Calculated properties

## Cu5P (C2/m)
r2SCAN meta-GGA results
g(EF): 0.32 per eV per atom

## Sr3LaAu4 (Im-3m)
r2SCAN meta-GGA results
g(EF): 0.71 per eV per atom

## Rh4SiAs3 (Pm)
r2SCAN meta-GGA results
g(EF): 0.36 per eV per atom

## Ni4As3Se5 (R3)
r2SCAN meta-GGA results
g(EF): 0.40 per eV per atom

## Sr2Pt9Al16 (Immm)
r2SCAN meta-GGA results
g(EF): 0.32 per eV per atom

## Hf2Nb3Ge4 (Pnma)
r2SCAN meta-GGA results
g(EF): 0.40 per eV per atom

## VCu2Au3 (P4/mmm)
r2SCAN meta-GGA results
g(EF): 0.36 per eV per atom

## LaPt7Sb2P2 (I4/mmm)
r2SCAN meta-GGA results
g(EF): 0.35 per eV per atom

## SrAuAl (P63/mmc)
r2SCAN meta-GGA results
g(EF): 0.64 per eV per atom

## Er6Ni2Ga (Immm)
r2SCAN meta-GGA results
g(EF): 0.78 per eV per atom

## Sc5Mg2Co2Pd (P4/mbm)
r2SCAN meta-GGA results
g(EF): 0.68 per eV per atom